Calculated properties

PrCo2In [Pmma], (100) surface, ending in Co over PrCoIn and, on the other side, ending in PrCoIn over Co / r2SCAN / surface energy γ̄ (mean of top and bottom surfaces): 1.29 J/m2 / mean direction-averaged surface stress (tensile positive): 1.5 N/m